Calculated properties

crystal; symmetry; case; functional; remark; result
bowieite (rhodium(III) sulfide); -; temp. 300 K; r2SCAN; -; "a-axis lattice thermal conductivity 18 W/mK; κL,b 24 W/mK; κL along c 22 W/mK"
Mg2ZnBN3; P6_3/mmc; temp. 300 K; r2SCAN; -; "lattice component of thermal conductivity (κl) 32 W/mK; κL (isotopically pure) 35 W/mK; phonon thermal conductivity for a grain size of 100 nm 18 W/mK; lattice contribution to the thermal diffusivity 13 mm²/s; constant-volume heat capacity 2.39 MJ/(m³ K); mode-heat-capacity-weighted average anharmonic linewidth as a percentage of frequency 0.56"
BaCaCuO3; C2/m; at 300 K; r2SCAN; -; "a-axis lattice thermal conductivity 4.2 W/mK; κL,b 5.1 W/mK; κL along c 3.2 W/mK"
U2ZrS5; Pnma; temp. 600 K; r2SCAN; -; "lattice component of thermal conductivity (κl) 1.2 W/mK; κL (isotopically pure) 1.2 W/mK; phonon thermal conductivity for a grain size of 100 nm 0.96 W/mK; lattice contribution to the thermal diffusivity 0.62 mm²/s; constant-volume heat capacity 1.91 MJ/(m³ K); mode-heat-capacity-weighted average anharmonic linewidth as a percentage of frequency 4.2"
InSbS; C2/m; temp. 600 K; r²SCAN+rVV10; -; "lattice component of thermal conductivity (κl) 2.1 W/mK; κL (isotopically pure) 2.1 W/mK; phonon thermal conductivity for a grain size of 100 nm 1.6 W/mK; lattice contribution to the thermal diffusivity 1.5 mm²/s; constant-volume heat capacity 1.39 MJ/(m³ K); mode-heat-capacity-weighted average anharmonic linewidth as a percentage of frequency 3.2"
Ba8Te4Se3S; R-3m; temp. 600 K; r²SCAN+rVV10; -; "lattice component of thermal conductivity (κl) 1.8 W/mK; κL (isotopically pure) 1.9 W/mK; phonon thermal conductivity for a grain size of 100 nm 1.5 W/mK; lattice contribution to the thermal diffusivity 1.7 mm²/s; constant-volume heat capacity 1.06 MJ/(m³ K); mode-heat-capacity-weighted average anharmonic linewidth as a percentage of frequency 3.8"
KPO2NH; R-3; temp. 300 K; r2SCAN; -; "a-axis lattice thermal conductivity 0.83 W/mK; κL,b 0.83 W/mK; κL along c 1.0 W/mK"
MnGaSe3; Pnma; temp. 600 K; r2SCAN; "metallic, and in good metals electrons carry most of the heat; the lattice part leaves out scattering by electrons, so may be too high"; "lattice component of thermal conductivity (κl) 1.1 W/mK; κL (isotopically pure) 1.1 W/mK; phonon thermal conductivity for a grain size of 100 nm 0.90 W/mK; lattice contribution to the thermal diffusivity 0.69 mm²/s; constant-volume heat capacity 1.66 MJ/(m³ K); mode-heat-capacity-weighted average anharmonic linewidth as a percentage of frequency 6.1"
Ba2VS3F2; Pnma; temp. 300 K; r2SCAN; -; "lattice component of thermal conductivity (κl) 2.3 W/mK; κL (isotopically pure) 2.4 W/mK; phonon thermal conductivity for a grain size of 100 nm 1.6 W/mK; lattice contribution to the thermal diffusivity 1.4 mm²/s; constant-volume heat capacity 1.64 MJ/(m³ K); mode-heat-capacity-weighted average anharmonic linewidth as a percentage of frequency 2.2"
Cd5SeS4; R3m; temp. 300 K; r²SCAN+rVV10; -; "lattice component of thermal conductivity (κl) 6.1 W/mK; κL (isotopically pure) 6.3 W/mK; phonon thermal conductivity for a grain size of 100 nm 3.4 W/mK; lattice contribution to the thermal diffusivity 4.1 mm²/s; constant-volume heat capacity 1.51 MJ/(m³ K); mode-heat-capacity-weighted average anharmonic linewidth as a percentage of frequency 1.4"
lanthanum orthoantimonate (LaSbO4); P2_1/c; temp. 300 K; r2SCAN; -; "a-axis lattice thermal conductivity 3.0 W/mK; κL,b 2.8 W/mK; κL along c 2.4 W/mK"
SrZnPF; P4/nmm; temp. 300 K; r2SCAN; -; "lattice component of thermal conductivity (κl) 6.0 W/mK; κL (isotopically pure) 6.1 W/mK; phonon thermal conductivity for a grain size of 100 nm 4.1 W/mK; lattice contribution to the thermal diffusivity 2.9 mm²/s; constant-volume heat capacity 2.10 MJ/(m³ K); mode-heat-capacity-weighted average anharmonic linewidth as a percentage of frequency 2.1"